Formula & Space group & Method & Result \\
\hline
monoclinic Fe$_{4}$NiP & C2/m & DFT-r2SCAN & volume of the unit cell (12 atoms) 134.5 Å³ \\
Hf3As2 & Pnma & DFT-r2SCAN & conventional cell volume 387.4 Å³; number of formula units Z 4 \\
Cd2CrMnO5 & Ima2 & PBE+U & unit cell volume 462.6 Å³; number of atoms in the cell 36; volume per atom 12.85 Å³ \\
monoclinic V$_{5}$Al$_{2}$ & C2/m & DFT-r2SCAN & unit cell volume 197.8 Å³; number of formula units Z 2; volume per atom 14.13 Å³ \\
monoclinic CsKAgSb & P2$_{1}$/m & DFT-r2SCAN & unit cell volume (Z = 2) 304.2 Å³ \\
tetragonal CdSc$_{2}$Ag & P4/mmm & PET-OMat-S (machine-learned potential) & volume of the conventional unit cell (Z = 1) 85.14 Å³ \\
triclinic Sb$_{4}$STe$_{5}$ & P$\bar{1}$ & PET-OMAD-S+D3(BJ) (machine-learned potential) & cell volume V 283.7 Å³; number of atoms in the cell 10 \\
monoclinic PNO$_{2}$Br$_{6}$ & C2/m & HSE06+D3(BJ) & volume of the unit cell 499.6 Å³; number of atoms in the cell 20; volume per atom 24.98 Å³ \\